1. Zn₂Cd₂SeTe₃ (Amm2): GGA-PBEsol conventional cell volume 471.7 Å³, number of atoms in the cell 16
2. hexagonal rubidium antimonide (P6₃/mmc): GGA-PBE cell volume 405.4 Å³, number of atoms in the cell 8, volume per atom 50.68 Å³
3. Th2Zn4Sb3N2 (I4/mmm): r2SCAN meta-GGA volume of the conventional unit cell 470.1 Å³, number of atoms in the cell 22
4. WCo₂Al₃ (P4/mmm): mBEEF unit cell volume 74.22 Å³, number of formula units Z 1